DFT results

## V2O5 (Ima2)
r2SCAN+rVV10 results
ρ: 3.21 g/cm^3
cohesive energy E_c: 5.86 eV atom⁻¹
experiment: V2O5 (orthorhombic, Pmmn): cohesive energy 3802 kJ/mol, or 5.629 eV per atom (atomization energy at 0 K); V2O5 (shcherbinaite, Pmmn): density 3.36 g/cm³ (synthetic)

## ZnO (F-43m), +2.4% biaxial strain in the (001) plane
DFT (PBEsol) results
lowest optical-branch frequency at the BZ center (negative for an imaginary mode): 354.6 cm^-1
isotropic average of the lattice thermal conductivity tensor at 300 K: 49.43 W/m-K
κ_L (⊥ c, 300 K): 49.42 W/m-K
κ_ph ∥ c at 300 K: 49.44 W/m-K
Tr(κ_L)/3 at 300 K with zero isotopic mass variance: 54.92 W/m-K
experiment: unstrained ZnO (P63mc): thermal conductivity 0.6 W/(cm K), or 60 W/(m K), thermal conductivity 54 W/(m K) (single crystal, along c, 300 K); unstrained ZnO (wurtzite, P63mc): thermal conductivity 60 W/(m K) (in the basal plane)